Calculations on hafnium nickel silicide (Hf2Ni2Si3) [Cmcm] with r2SCAN, with independent particles yield a film extinction coefficient at 193 nm of 2.46, a refractive index n of the film at 193 nm of 1.98 and a thickness for OD 3 at 193 nm of 43 nm. With r2SCAN with the gap of HSE06, with independent particles, we obtain for Nb2TiCaBa4O12 [R-3m] a film extinction coefficient at 193 nm of 1.21 and a refractive index n of the film at 193 nm of 2.20. With r2SCAN+rVV10, with independent particles, we obtain for bismuth indium telluride (Bi3InTe4) [R-3m] a film extinction coefficient at 193 nm of 1.32 and a refractive index n of the film at 193 nm of 1.28.